{"formula": "Ba2WO3F4", "sg": "Cc", "case": "interstitial fluorine (F_i)", "xc": "r2SCAN with HSE06 band edges", "zero phonon line (electron capture at charge 0) [eV]": 3.51, "relaxation energy (electron capture at charge 0) [eV]": 1.82, "emission peak if radiative (electron capture at charge 0) [eV]": 1.70, "emission width at 300 K (electron capture at charge 0) [eV]": 0.82}
{"formula": "Fe-Co-Ni compound Fe14CoNi", "sg": "Cmmm", "xc": "r2SCAN+SOC", "orbital moments (spins along c, Co) [μB]": 0.060, "orbital moments (spins along c, Ni) [μB]": 0.062, "orbital moments (spins along a, Co) [μB]": 0.063, "orbital moments (spins along a, Ni) [μB]": 0.061}